Computed values

Formula & Symmetry & Functional & Result \\
\hline
tiemannite (mercury selenide) & - & SevenNet-0 (machine-learned potential) & cell volume 246.9 Å³; number of formula units Z 4; volume per atom 30.87 Å³ \\
Sn2Si2CGe3 & Pm & DFT-PBEsol & cell volume (Z = 1) 170.5 Å³ \\
MgCdZn4O6 & P3m1 & DFT-PBEsol & cell volume 150.0 Å³; number of atoms in the cell 12 \\
hafnium silicate & F-43m & SevenNet-l3i5 (machine-learned potential) & cell volume (Z = 4) 561.2 Å³ \\
Y2MgSnO6 & P4/mmm & MACE-MPA-0 (machine-learned potential) & cell volume (10 atoms) 125.2 Å³ \\
sodium magnesium fluoride & Pm-3m & DFT (LDA) & cell volume (5 atoms) 56.99 Å³; volume per atom 11.40 Å³ \\
SrCu2O4 & Pmna & PET-OMAD-S (machine-learned potential) & cell volume 190.2 Å³; number of formula units Z 2 \\
LaNiGa & P2_1/c & DFT (r2SCAN) & cell volume 249.1 Å³; number of atoms in the cell 12; volume per atom 20.76 Å³ \\
YScN2 & P4/mmm & DFT-PBEsol & cell volume 51.37 Å³; number of atoms in the cell 4; volume per atom 12.84 Å³ \\
Ga6PAs2Sb3 & P3m1 & PET-OMat-S (machine-learned potential) & cell volume (12 atoms) 316.2 Å³ \\
ZrTiGe & I4/mmm & DFT-PBE & cell volume 218.6 Å³; number of formula units Z 4 \\
Ti2Nb3B6 & Cmmm & DFT (r2SCAN) & cell volume 230.1 Å³; number of atoms in the cell 22 \\
gallium vanadate & F-43m & DFT-PBEsol & cell volume 535.1 Å³; number of formula units Z 4 \\
InGaAs2 & P3m1 & DFT-PBEsol & cell volume 101.8 Å³; number of formula units Z 1 \\
SnSeS & P2/m & r2SCAN+rVV10 & cell volume (Z = 2) 148.5 Å³ \\
cubic Laves phase CaAl2 & - & DFT-PBE & cell volume (Z = 8) 515.9 Å³ \\